First-principles data

MgZrNi4 (F-43m, #216) / r2SCAN meta-GGA / unit-cell volume: 314.9 Å³ / number of formula units Z: 4
Cd2Pb2SeS3 (C2, #5) / DFT-LDA / conventional cell volume (16 atoms): 360.9 Å³
Y4Ta12O35S (P1, #1) / r2SCANh / cell volume: 649.0 Å³ / number of formula units Z: 1
CdIn2O4 (P-42m, #111) / rSCAN / cell volume: 122.2 Å³ / number of formula units Z: 1 / volume per atom: 17.45 Å³